Within PET-OMat-S+D3(BJ) (machine-learned potential), an isolated sheet of Te2Se (bilayer, 0° twist, Te atop Te) (remark: doubtful: a label or description may not fit the structure that was computed) is found to have an interlayer binding energy of the bilayer of 0.425 J/m².